Computed values

Cu4LiPSb2 (P4/mmm) was studied in PBEsol, where its cell volume (Z = 1) equals 160.3 Å³.

Within LDA, NpCuS2 (P21/c) is found to have a cell volume V of 273.6 Å³ and a number of atoms in the cell of 16.

Within r2SCAN, rock-salt GaN (Fm-3m) is found to have a unit cell volume (Z = 4) of 75.40 Å³.

NiFe4Mn2 (R-3m) was studied in r2SCAN, where its unit-cell volume (hexagonal axes, 21 atoms) equals 212.7 Å³ and its volume per atom equals 10.13 Å³.

TiZr3O8 (P-43m) was studied in PBEsol+U, where its cell volume equals 128.9 Å³ and its number of formula units Z equals 1.

Al2PAs (R3m) was studied in PET-OMAD-S (machine-learned potential), where its cell volume V (hexagonal axes) equals 259.6 Å³, its number of formula units Z equals 3 and its volume per atom equals 21.63 Å³.

Within PET-OMAD-S+D3(BJ) (machine-learned potential), Cs2HF (R-3m) is found to have a cell volume (hexagonal axes) of 320.4 Å³ and a number of atoms in the cell of 12.

Within r2SCAN+D4, Pt3Te2 (R-3m) is found to have a conventional cell volume (hexagonal axes) of 329.4 Å³ and a number of atoms in the cell of 15.